Computed values

| Compound | Space group | Theory | Unit cell volume (Z = 1) [Å³] |
|---|---|---|---|
| Ba$_2$PdAuP$_2$ | #187 | rev-vdW-DF2 | 152.3 |